DFT results

hexagonal Y3PtGa3Sn2 (space group P-62m, No. 189) by PBEsol => unit cell volume (9 atoms) 193.4 Å³, volume per atom 21.49 Å³